| crystal | space group | functional | formation enthalpy [eV per atom] |
|---|---|---|---|
| triclinic C9H11IO3 | P-1, #2 | r²SCAN+rVV10 | -0.28 |
| ZrTaN | P4/nmm | r2SCAN | -1.27 |